DFT results

[r2SCAN] TaZr2C2 [C2/c], (10-1)-oriented surface: WF = 3.5 eV
[r2SCAN] PdZrP [Pnma]: closest Pd–P contact distance = 2.45 Å, closest Zr–P contact distance = 2.74 Å
[r2SCAN+U] EuNi5 [P6/mmm]: average europium spin moment with its induced spin polarisation included = 4.44 μB
[LAK] Cd3BeSe2Te2 [Cmm2] (remark: doubtful: it includes the strain energy of another functional's geometry): enthalpy of formation = -0.6 eV per atom
[r2SCAN+rVV10] NpOCl4 [I4/m], at T = 300 K: lattice component of thermal conductivity (κ_l) = 2.1 W m⁻¹ K⁻¹, lattice thermal conductivity κ_l in the absence of isotopic disorder = 2.1 W m⁻¹ K⁻¹, κ_L at 100 nm grain size = 1.8 W m⁻¹ K⁻¹, lattice thermal diffusivity α_L = 1.4 mm²/s, isochoric heat capacity per unit volume = 1.46 MJ/(m³ K), heat-capacity-weighted anharmonic linewidth-to-frequency ratio in percent = 4.6
[r2SCAN+rVV10] Th2Cu2Sn [Cmmm]: enthalpy of formation = -0.4 eV per atom
[r2SCAN+rVV10] IrTa2Se6 [C2/m]: zz component of the Ta electric-field-gradient tensor in its principal axis system = -19.8 ×10²¹ V/m², tantalum electric field gradient (EFG) asymmetry parameter = 0.53, absolute value of eQV_zz/h at the tantalum nucleus = 1519 MHz, highest NQR transition frequency for Ta = 316 MHz
[r2SCAN] NbHoBa2O6 [Fm-3m]: closest Nb–O contact distance = 2.00 Å, closest Ho–O contact distance = 2.22 Å, closest Ba–O contact distance = 2.99 Å
[r2SCAN+rVV10] P63/mmc Mg(10-10)/P-3m1 BaMg2As2(10-11) junction: shortest interfacial contact distance = 2.74 Å, interface dipole = 0.968 eV
[r2SCAN+rVV10] ZrK2Cl4F2 [C2/m]: volume = 24 Å^3/atom
[r2SCAN] ZnCu2SiS4 [Pmn21], neutral S vacancy, 2a site (0, 0.68, 0.34), S-rich conditions: formation energy E_f = 3.0 eV
[r2SCAN] Ti5CN4 [Immm], (010)-oriented surface, Ti5CN4-terminated, with Ti5CN4 beneath: tensile surface stress τ averaged over in-plane directions = 4.2 N/m
[r2SCAN] ScYLa2S4 [P2/m]: absorption cross section per unit volume of a small sphere in water from 400 to 700 nm = 51 μm²/μm³, absorption cross section per unit volume of a small sphere in water from 700 to 1350 nm = 6.1 μm²/μm³
[HSE06] 3C-SiC, Rh substituting for Si (remark: further charges may be stable): free-to-bound emission linewidth at 300 K (hole capture in charge state 0) = 0.38 eV
[r2SCAN+rVV10] Rb2Tl2PbCl6 [C2/m]: DOS effective mass m_d* of the conduction band = 0.81 m_e, effective density of states at the conduction band edge at 300 K = 1.8e+19 per cm³, energy difference between the first and second conduction bands = 0.57 eV, effective mass of a hole (m*_h) = 1.7 m_e, hole density-of-states effective mass = 4.5 m_e, effective DOS N_v (T = 300 K) = 2.4e+20 per cm³
[r2SCAN+rVV10 shifted to the HSE06 gap] RbAt [Fm-3m]: lowest photon energy with direct absorption coefficient α_dir ≥ 10 μm⁻¹ = 4.81 eV, absorption coefficient at 589 nm from direct transitions = 0.00 per μm, theoretical maximum power conversion efficiency of a 0.5 μm thick solar cell from direct absorption = 0.0 %
[rev-vdW-DF2] BaAlSi [P4/nmm]: magnetization M = 0.0 μB/atom
[r2SCAN+U] Ba3Fe2O6 [P21/c]: density = 4.65 g cm⁻³, energy above the convex hull of competing phases = 77 meV per atom
[PET-OMat-S (machine-learned potential)] GaAuLaSr [F-43m]: lowest zone-centre optic mode frequency (negative when imaginary) = 55.37 cm-1
[r2SCAN] Ca2PtGe2Si [Fmmm]: zz component of the Ge electric-field-gradient tensor in its principal axis system = -5.13 ×10²¹ V/m², absolute value of eQV_zz/h at the germanium nucleus = 24.3 MHz, highest NQR transition frequency for Ge = 3.89 MHz, zz component of the Si electric-field-gradient tensor in its principal axis system = -2.64 ×10²¹ V/m²
[PBEsol] ThHfCl8 [I-4m2]: lowest zone-centre optic mode frequency (negative when imaginary) = 31.13 cm-1, direction-averaged optical dielectric constant = 4.237, long-wavelength refractive index n_∞ averaged over polarisation directions = 2.058, optical birefringence (extraordinary minus ordinary) = -0.138
[a device simulation on DFT inputs] rock salt NaBr [Fm-3m], wavelength: 193, thickness: 2000, diameter: 50, bias: 3, gap: HSE06, bands: semilocal, hole mobility: 20 (remark: with an input set by hand): mobility μ_p of holes in the photodiode material = 20.0 cm2/V·s
[HSE06+D3] Bi2BaK2 [R-3m]: density = 5.72 g cm⁻³, energy above the convex hull of competing phases = 57 meV per atom
[r2SCAN] CdHg2 [I4/mmm]: enthalpy of formation = 0.0 eV per atom
[r2SCAN] Y2NiB3 [Pmmm]: density = 5.55 g cm⁻³, E_coh = 5.74 eV per atom, density of states at the Fermi level = 0.458 per eV per atom
[PET-OMAD-S (machine-learned potential)] AlLaSi [I41md]: G_VRH = 44.22 GPa, Hill Young's modulus E_H = 111.8 GPa, elastic stiffness coefficient c11 = 114.9 GPa, elastic stiffness coefficient c12 = 54.26 GPa, elastic stiffness coefficient c13 = 57.46 GPa, elastic stiffness coefficient c33 = 150.5 GPa
[r2SCAN+U+rVV10] CrCa2NaCl8 [P2/m]: enthalpy of formation = -2.1 eV per atom
[r2SCAN+rVV10] P63/mmc MnAs(10-10) on Fd-3m LiGa(111): work of separation = 1.28 J/m^2, shortest interfacial contact distance = 2.48 Å, contact potential difference = 1.82 eV
[r2SCAN] LaFeTh2N5 [I4/mcm]: distance to the convex hull = 76 meV per atom, E_coh = 6.27 eV per atom, density = 9.24 g cm⁻³, formation energy with SOC = -1.332 eV per atom
[r2SCAN] WTa [Cmmm]: plasma frequency = 7.8 eV, Fermi-surface rms of the electron group velocity = 0.71 ×10⁶ m/s, spin-summed density of states at the Fermi energy = 0.76 per eV per atom, EPC constant λ = 0.45, λ_tr = 0.42, median phonon energy weighted by α_tr²F(ω)/ω = 18 meV
[r2SCAN+U] TiFeO3 [Cc]: enthalpy of formation = -2.6 eV per atom [experiment: TiFeO3 (ilmenite, R-3): formation enthalpy -1233.3 kJ/mol (298 K)]
[r2SCAN] AgPtSc2 [Fm-3m]: L* (CIELAB colour) = 66, CIELAB a* (+ red, − green) = 7, CIELAB b* = 17, chroma (C*_ab) = 18